[r2SCAN meta-GGA] Sr4Ir3C5 in C2/m: elastic stiffness C44 = 33.0 GPa, elastic stiffness C55 = 63.8 GPa, elastic stiffness C66 = 14.9 GPa, elastic stiffness C15 = -14.7 GPa, elastic stiffness C25 = -2.2 GPa, elastic stiffness C35 = -18.1 GPa
[r2SCAN+U+rVV10] KFeH4P4O14 in P-1: elastic stiffness C24 = -16.0 GPa, elastic stiffness C25 = -2.4 GPa, elastic stiffness C26 = -12.5 GPa, elastic stiffness C34 = -13.0 GPa, elastic stiffness C35 = 2.0 GPa, elastic stiffness C36 = -20.4 GPa
[r2SCAN meta-GGA] FeCo6Si3 in P2_1/m: elastic stiffness C11 = 395 GPa, elastic stiffness C12 = 166 GPa, elastic stiffness C13 = 138 GPa, elastic stiffness C22 = 405 GPa, elastic stiffness C23 = 138 GPa, elastic stiffness C33 = 431 GPa
[r2SCAN meta-GGA] Sc2ZnAl3 in P63/mmc: elastic stiffness C11 = 190 GPa, elastic stiffness C12 = 41.5 GPa, elastic stiffness C13 = 51.3 GPa, elastic stiffness C33 = 166 GPa, elastic stiffness C44 = 67.4 GPa
[r2SCAN meta-GGA] Mg14InGa in P4/mmm: elastic stiffness C11 = 76.0 GPa, elastic stiffness C12 = 18.2 GPa, elastic stiffness C13 = 32.6 GPa, elastic stiffness C33 = 61.4 GPa, elastic stiffness C44 = 26.7 GPa, elastic stiffness C66 = 18.2 GPa
[r2SCAN meta-GGA] ZrNbAlC in P6_3mc: elastic stiffness C11 = 306 GPa, elastic stiffness C12 = 79.8 GPa, elastic stiffness C13 = 97.8 GPa, elastic stiffness C33 = 265 GPa, elastic stiffness C44 = 123 GPa
[r2SCAN meta-GGA] double perovskite Sr2CaTeO6: elastic stiffness C46 = 5.9 GPa
[r2SCAN meta-GGA] BaAg2RuF8 in P2/m: elastic stiffness C46 = -3.9 GPa
[r2SCAN meta-GGA] BaAg5Al7 in Imm2: elastic stiffness C11 = 157 GPa, elastic stiffness C12 = 54.6 GPa, elastic stiffness C13 = 48.2 GPa, elastic stiffness C22 = 153 GPa, elastic stiffness C23 = 22.6 GPa, elastic stiffness C33 = 153 GPa
[r2SCAN+rVV10] Y6BiAs2Te3 in C2/m: elastic stiffness C44 = 73.1 GPa, elastic stiffness C55 = 36.4 GPa, elastic stiffness C66 = 31.9 GPa, elastic stiffness C15 = 17.1 GPa, elastic stiffness C25 = -9.0 GPa, elastic stiffness C35 = -6.4 GPa
[r2SCAN meta-GGA] MnFeB2 in P21/m: elastic stiffness C44 = 213 GPa, elastic stiffness C55 = 177 GPa, elastic stiffness C66 = 202 GPa, elastic stiffness C15 = 2.1 GPa, elastic stiffness C25 = 2.0 GPa, elastic stiffness C35 = -0.2 GPa
[r2SCAN meta-GGA] Ba3Y2Cu2PtO10 in C2/m: elastic stiffness C46 = -1.6 GPa